First-principles data

[r2SCAN] Cs2HgPtCl6 (I4/mmm): cell volume (Z = 2) = 615.2 Å³
[rev-vdW-DF2] Li2HfF6 (lithium hexafluorohafnate) (P-31m): cell volume = 99.95 Å³, number of atoms in the cell = 9
[BEEF-vdW] Al2HfN2 (R-3m): cell volume (hexagonal axes, Z = 3) = 173.0 Å³, volume per atom = 11.53 Å³
[r2SCAN] Ir2Zn2Al (I4/mmm): cell volume = 134.6 Å³, number of formula units Z = 2
[PBE] Mn4Co4Si3Ge (Pm): cell volume = 146.4 Å³, number of atoms in the cell = 12
[LDA] Sc4P3Se (Pm-3m): cell volume (Z = 1) = 143.1 Å³, volume per atom = 17.88 Å³
[r2SCAN+rVV10] In2Se (indium(I) selenide) (P63/mmc): cell volume (6 atoms) = 164.7 Å³, volume per atom = 27.45 Å³
[r2SCAN+rVV10] RaPtH3 (I4/mmm): cell volume (Z = 4) = 288.8 Å³